compound  symmetry  case  theory  remark  result
Mg4GeSi  P4/mmm  electrons  r2SCAN + SOC  The undoped crystal's own electrons and holes change the coefficient by 10 μV/K or more up to 10¹⁹ per cm³ at 600 K and up to 10¹⁹ at 900 K, and the second set's often at heavier doping and lower temperature too. Those values hang on the gap, and on giving electrons and holes the same relaxation time. r2SCAN usually makes a gap too narrow. HSE06 gives these bands a gap of 0.39 eV  max. power factor/τ (T = 300 K) 8.0 ×10¹⁰ W/(m K² s); max. power factor/τ (T = 600 K) 32 ×10¹⁰ W/(m K² s); max. power factor/τ (T = 900 K) 69 ×10¹⁰ W/(m K² s)
MgSnTe2  R-3m  electrons  r2SCAN + SOC  The undoped crystal's own electrons and holes change the coefficient by 10 μV/K or more up to 10²⁰ per cm³ at 300 K, up to 10²⁰ at 600 K and up to 10²⁰ at 900 K, and the second set's often at heavier doping and lower temperature too. Those values hang on the overlap, and on giving electrons and holes the same relaxation time. r2SCAN can close a real gap. HSE06 gives these bands no gap  max. power factor/τ (T = 300 K) 16 ×10¹⁰ W/(m K² s); max. power factor/τ (T = 600 K) 51 ×10¹⁰ W/(m K² s); max. power factor/τ (T = 900 K) 93 ×10¹⁰ W/(m K² s)
CaP2  P21/c, #14  CB electrons  HSE06 + SOC  -  largest ratio of power factor to scattering time at room temperature with a thermopower of at least 100 μV/K in magnitude 10 ×10¹⁰ W/(m K² s)
WC-type zirconium monotelluride  -  CB electrons  r2SCAN + SOC  The undoped crystal's own electrons and holes change the coefficient by 10 μV/K or more up to 10²⁰ per cm³ at 300 K, up to 10²¹ at 600 K and up to 10²¹ at 900 K, and the second set's often at heavier doping and lower temperature too. Those values, of which some even have their sign reversed, hang on the overlap, and on giving electrons and holes the same relaxation time. r2SCAN can close a real gap. HSE06 gives these bands no gap  max. power factor/τ (T = 300 K) 14 ×10¹⁰ W/(m K² s); max. power factor/τ (T = 600 K) 34 ×10¹⁰ W/(m K² s); max. power factor/τ (T = 900 K) 47 ×10¹⁰ W/(m K² s)
rhombohedral double perovskite Ba2BiSbO6  -  p-type conduction  HSE06 + SOC  -  max. power factor/τ (T = 300 K) 25 ×10¹⁰ W/(m K² s); max. power factor/τ (T = 600 K) 51 ×10¹⁰ W/(m K² s); max. power factor/τ (T = 900 K) 70 ×10¹⁰ W/(m K² s)
Y3ScS6  P21/m, #11  p-type conduction  HSE06 + SOC  -  max. power factor/τ (T = 300 K) 5.3 ×10¹⁰ W/(m K² s); max. power factor/τ (T = 600 K) 10 ×10¹⁰ W/(m K² s); max. power factor/τ (T = 900 K) 13 ×10¹⁰ W/(m K² s)
monoclinic dibarium titanate  -  CB electrons  r2SCAN + SOC  -  max. power factor/τ (T = 300 K) 7.5 ×10¹⁰ W/(m K² s); max. power factor/τ (T = 600 K) 16 ×10¹⁰ W/(m K² s); max. power factor/τ (T = 900 K) 23 ×10¹⁰ W/(m K² s)
Ba2ZnBi2  Ibam  electrons  r2SCAN + SOC  The undoped crystal's own electrons and holes change the coefficient by 10 μV/K or more up to 10²⁰ per cm³ at 300 K, up to 10²⁰ at 600 K and up to 10²¹ at 900 K, and the second set's often at heavier doping and lower temperature too. Those values, of which some even have their sign reversed, hang on the overlap, and on giving electrons and holes the same relaxation time. r2SCAN can close a real gap. HSE06 gives these bands no gap  max. power factor/τ (T = 300 K) 5.1 ×10¹⁰ W/(m K² s); max. power factor/τ (T = 600 K) 19 ×10¹⁰ W/(m K² s); max. power factor/τ (T = 900 K) 33 ×10¹⁰ W/(m K² s)
ordered Bi2Se2.5S0.5  C2/m, #12  CB electrons  HSE06 + SOC  -  largest ratio of power factor to scattering time at room temperature with a thermopower of at least 100 μV/K in magnitude 3.5 ×10¹⁰ W/(m K² s)
BaAg2Se2  P-3m1, #164  p-type conduction  HSE06 + SOC  -  max. power factor/τ (T = 300 K) 8.2 ×10¹⁰ W/(m K² s); max. power factor/τ (T = 600 K) 31 ×10¹⁰ W/(m K² s); max. power factor/τ (T = 900 K) 59 ×10¹⁰ W/(m K² s)
wolframite-type scandium orthoniobate  P2/c, #13  p-type conduction  HSE06 + SOC  -  max. power factor/τ (T = 300 K) 25 ×10¹⁰ W/(m K² s); max. power factor/τ (T = 600 K) 43 ×10¹⁰ W/(m K² s); max. power factor/τ (T = 900 K) 48 ×10¹⁰ W/(m K² s)
Na2HPO3  P21/c  holes  r2SCAN + SOC  The holes are so heavy that they may hop rather than move in bands, which the calculation assumes  max. power factor/τ (T = 300 K) 4.5 ×10¹⁰ W/(m K² s); max. power factor/τ (T = 600 K) 5.1 ×10¹⁰ W/(m K² s); max. power factor/τ (T = 900 K) 5.0 ×10¹⁰ W/(m K² s)
Ba5Ta4O15  P-3m1, #164  CB electrons  r2SCAN + SOC  -  max. power factor/τ (T = 300 K) 5.3 ×10¹⁰ W/(m K² s); max. power factor/τ (T = 600 K) 17 ×10¹⁰ W/(m K² s); max. power factor/τ (T = 900 K) 29 ×10¹⁰ W/(m K² s)
Ca3BiAs  Pmmn, #59  p-type conduction  HSE06 + SOC  -  max. power factor/τ (T = 300 K) 5.4 ×10¹⁰ W/(m K² s); max. power factor/τ (T = 600 K) 10 ×10¹⁰ W/(m K² s); max. power factor/τ (T = 900 K) 16 ×10¹⁰ W/(m K² s)
C4H14CaN2O7  P-1  holes  HSE06 + SOC  -  max. power factor/τ (T = 300 K) 11 ×10¹⁰ W/(m K² s); max. power factor/τ (T = 600 K) 15 ×10¹⁰ W/(m K² s); max. power factor/τ (T = 900 K) 15 ×10¹⁰ W/(m K² s)
MgTiIrGa  F-43m  holes  r2SCAN + SOC  The undoped crystal's own electrons and holes change the coefficient by 10 μV/K or more up to 10¹⁸ per cm³ at 900 K, and the second set's often at heavier doping and lower temperature too. Those values hang on the gap, and on giving electrons and holes the same relaxation time. HSE06 gives these bands a gap of 1.49 eV  largest ratio of power factor to scattering time at room temperature with a thermopower of at least 100 μV/K in magnitude 19 ×10¹⁰ W/(m K² s)
BaP10  Cmc21, #36  CB electrons  r2SCAN + SOC  -  max. power factor/τ (T = 300 K) 16 ×10¹⁰ W/(m K² s); max. power factor/τ (T = 600 K) 28 ×10¹⁰ W/(m K² s); max. power factor/τ (T = 900 K) 33 ×10¹⁰ W/(m K² s)
Sr2Bi2O2Te3  C2/m, #12  CB electrons  HSE06 + SOC  -  max. power factor/τ (T = 300 K) 25 ×10¹⁰ W/(m K² s); max. power factor/τ (T = 600 K) 54 ×10¹⁰ W/(m K² s)
CsCOF3  P21/c  holes  HSE06 + SOC  The holes are so heavy that they may hop rather than move in bands, which the calculation assumes  max. power factor/τ (T = 300 K) 2.2 ×10¹⁰ W/(m K² s); max. power factor/τ (T = 600 K) 2.0 ×10¹⁰ W/(m K² s); max. power factor/τ (T = 900 K) 1.7 ×10¹⁰ W/(m K² s)
InSbS  Cm, #8  p-type conduction  r2SCAN + SOC  The undoped crystal's own electrons and holes change the coefficient by 10 μV/K or more up to 10¹⁸ per cm³ at 900 K, and the second set's often at heavier doping and lower temperature too. Those values hang on the gap, and on giving electrons and holes the same relaxation time. r2SCAN usually makes a gap too narrow. HSE06 gives these bands a gap of 1.22 eV  max. power factor/τ (T = 300 K) 8.4 ×10¹⁰ W/(m K² s); max. power factor/τ (T = 600 K) 18 ×10¹⁰ W/(m K² s); max. power factor/τ (T = 900 K) 30 ×10¹⁰ W/(m K² s)
AsS2  P21, #4  CB electrons  HSE06 + SOC  -  largest ratio of power factor to scattering time at room temperature with a thermopower of at least 100 μV/K in magnitude 6.8 ×10¹⁰ W/(m K² s)
LaP2  Cc  electrons  r2SCAN + SOC  The undoped crystal's own electrons and holes change the coefficient by 10 μV/K or more up to 10¹⁸ per cm³ at 900 K, and the second set's often at heavier doping and lower temperature too. Those values hang on the gap, and on giving electrons and holes the same relaxation time. r2SCAN usually makes a gap too narrow. HSE06 gives these bands a gap of 1.02 eV  largest ratio of power factor to scattering time at room temperature with a thermopower of at least 100 μV/K in magnitude 3.4 ×10¹⁰ W/(m K² s); largest ratio of power factor to scattering time at 600 K with a thermopower of at least 100 μV/K in magnitude 10 ×10¹⁰ W/(m K² s)
In2S3 (indium sulphide)  I41/amd, #141  p-type conduction  r2SCAN + SOC  -  max. power factor/τ (T = 300 K) 10 ×10¹⁰ W/(m K² s); max. power factor/τ (T = 600 K) 12 ×10¹⁰ W/(m K² s); max. power factor/τ (T = 900 K) 14 ×10¹⁰ W/(m K² s)
alpha-RhBi2  -  p-type conduction  HSE06 + SOC  -  largest ratio of power factor to scattering time at 600 K with a thermopower of at least 100 μV/K in magnitude 47 ×10¹⁰ W/(m K² s)
NaInCr2O8·2H2O  C2/m, #12  p-type conduction  HSE06 + SOC  -  max. power factor/τ (T = 300 K) 14 ×10¹⁰ W/(m K² s); max. power factor/τ (T = 600 K) 28 ×10¹⁰ W/(m K² s); max. power factor/τ (T = 900 K) 34 ×10¹⁰ W/(m K² s)
KZn2(BO3)Cl2  R32, #155  CB electrons  HSE06 + SOC  -  max. power factor/τ (T = 300 K) 2.9 ×10¹⁰ W/(m K² s); max. power factor/τ (T = 600 K) 8.0 ×10¹⁰ W/(m K² s); max. power factor/τ (T = 900 K) 14 ×10¹⁰ W/(m K² s)
Sn2Sb2Te5  P-3m1, #164  CB electrons  r2SCAN + SOC  The undoped crystal's own electrons and holes change the coefficient by 10 μV/K or more up to 10¹⁸ per cm³ at 300 K, up to 10¹⁹ at 600 K and up to 10²⁰ at 900 K, and the second set's often at heavier doping and lower temperature too. Those values, of which some even have their sign reversed, hang on the gap, and on giving electrons and holes the same relaxation time. r2SCAN usually makes a gap too narrow. HSE06 gives these bands a gap of 0.15 eV  largest ratio of power factor to scattering time at room temperature with a thermopower of at least 100 μV/K in magnitude 3.1 ×10¹⁰ W/(m K² s)
Ba3SrMg2Si4O14  Cm, #8  CB electrons  r2SCAN + SOC  -  max. power factor/τ (T = 300 K) 2.9 ×10¹⁰ W/(m K² s); max. power factor/τ (T = 600 K) 7.8 ×10¹⁰ W/(m K² s); max. power factor/τ (T = 900 K) 14 ×10¹⁰ W/(m K² s)
Ta2O5 (tantalum(V) oxide)  C2, #5  CB electrons  r2SCAN + SOC  -  largest ratio of power factor to scattering time at room temperature with a thermopower of at least 100 μV/K in magnitude 11 ×10¹⁰ W/(m K² s)
BaSr3Ca2Mo2O12  R3m  holes  HSE06 + SOC  -  max. power factor/τ (T = 300 K) 28 ×10¹⁰ W/(m K² s); max. power factor/τ (T = 600 K) 45 ×10¹⁰ W/(m K² s); max. power factor/τ (T = 900 K) 53 ×10¹⁰ W/(m K² s)
Sn2SeS  Pmn21  holes  r2SCAN + SOC  The undoped crystal's own electrons and holes change the coefficient by 10 μV/K or more up to 10¹⁸ per cm³ at 900 K, and the second set's often at heavier doping and lower temperature too. Those values hang on the gap, and on giving electrons and holes the same relaxation time. r2SCAN usually makes a gap too narrow. HSE06 gives these bands a gap of 1.01 eV  max. power factor/τ (T = 300 K) 9.3 ×10¹⁰ W/(m K² s); max. power factor/τ (T = 600 K) 19 ×10¹⁰ W/(m K² s); max. power factor/τ (T = 900 K) 31 ×10¹⁰ W/(m K² s)
Ba4ZrTi3O12  R-3m, #166  p-type conduction  r2SCAN + SOC  -  max. power factor/τ (T = 300 K) 5.9 ×10¹⁰ W/(m K² s); max. power factor/τ (T = 600 K) 16 ×10¹⁰ W/(m K² s); max. power factor/τ (T = 900 K) 23 ×10¹⁰ W/(m K² s)